Computed values

compound & symmetry & functional & remark & magnetic moment [μB/formula unit] \\
\hline
AlSbF$_6$ & R$\bar{3}$ & DFT-r2SCAN & - & 0.00 \\
CrZn6Ga6 & C2/m & DFT-PBEsol & another spin order may be lower & 2.62 \\
Li$_5$PdSb$_2$ & Pn$\bar{3}$m & DFT-r2SCAN & - & 0.00 \\
Ba$_9$Hf$_7$O$_{21}$(OH)$_4$ & P1 & DFT-HSE06 & - & 0.00 \\
ScLaBiFeO$_6$ & R3 & r2SCAN+rVV10 & not the ground state & 5.0 \\
Rb2LiYF6 & Fm-3m & DFT-r2SCAN & - & 0.00 \\
Cs$_3$Mo$_5$S$_{10}$Cl$_3$ & P2$_1$ & r2SCAN+rVV10 & - & 0.00 \\
Sr$_2$LaPtO$_6$ & P2$_1$/c & DFT-r2SCAN & - & 1.0 \\